First-principles data

## Nd2Ni2Rh in Cmce
r²SCAN results
remark: 4f moments left out
net magnetic moment per formula unit: 0.00 μB